Simulation summary

DFT-r2SCAN predicts that Ca₅IrSi₂ in Fmmm has a total magnetic moment per formula unit of 0.00 μB.

r2SCAN+U predicts that AgMnF6 in P-1 has a magnetic moment of 2.0 μB per formula unit.

DFT-r2SCAN gives CrNbN in P4/nmm a magnetic moment of 0.00 μB/formula unit.

r2SCAN+U predicts that Ba₄FeO₅ in P-4m2 has a total magnetic moment per formula unit of 0.00 μB.

r2SCAN+U gives Mn₃Pd₇O₂₀ in P2/m (remark: the magnetic order is undecided) a total magnetic moment of 9.0 μB per formula unit.

DFT-PBE gives NaWMoO₆ in F-43m a magnetic moment of 0.00 μB per formula unit.

DFT-r2SCAN gives LiY₂AlO in P4/mmm a magnetic moment per formula unit of 0.00 μB.

DFT-HSE06 predicts that Sc4Ti2N in I4/mmm (remark: another spin order may be lower) has a magnetic moment of 6.56 μB per formula unit.

r2SCAN+U gives CuMn(CO₃)₂ in P2₁/c (remark: the magnetic order is undecided) a magnetic moment of 4.0 μB/formula unit.

DFT-PBEsol predicts that CaRuCoO₆ in P-31m (remark: another spin order may be lower) has a net moment per formula unit of 1.79 μB.

DFT-r2SCAN gives ThCu5In in Pnma a net moment of 0.00 μB/formula unit.

DFT-PBE predicts that MnVBi2 in P-3m1 (remark: another spin order may be lower) has a magnetic moment of 5.41 μB/formula unit.

DFT-PBE predicts that strontium diiodide (SrI₂) in Pnma has a total magnetic moment per formula unit of 0.00 μB.

r2SCAN+rVV10 gives CaIrBe in P4/nmm (remark: the magnetic order is undecided) a total spin moment of 0.10 μB/formula unit.

WC predicts that Ca₂FeTaO₆ in P4/mmm (remark: doubtful; another spin order may be lower) has a net magnetic moment of 3.08 μB/formula unit.

DFT-r2SCAN predicts that YCoSi₂ in P6₃/mmc has a net magnetic moment per formula unit of 0.00 μB.

DFT (LDA) gives γ′-Ni₃Ga a total spin moment per formula unit of 0.60 μB.

DFT-r2SCAN gives NaHf₃N₄ in C2/m a total spin moment of 0.00 μB/formula unit.

DFT (LDA) predicts that V₂WFe₄Ga in Pmmm (remark: doubtful: the run may have ended in a false, metastable or unconverged electronic or spin state) has a total spin moment of 0.00 μB/formula unit.

PBE+U predicts that FeCo₂As₂O₉ in I4cm (remark: another spin order may be lower) has a magnetic moment of 2.00 μB/formula unit.

r2SCAN+rVV10 predicts that SrBr₂·6H₂O in P321 has a net moment of 0.00 μB per formula unit.

DFT-r2SCAN predicts that UAsS in P4/nmm (remark: the magnetic order is undecided) has a magnetic moment of 2.7 μB per formula unit.

DFT-PBE gives Fe₃NiB₂ in Fmm2 a magnetic moment per formula unit of 5.90 μB.

r2SCAN+rVV10 gives K₂Al₂Sb₂O₇ in P-3m1 a net moment of 0.00 μB/formula unit.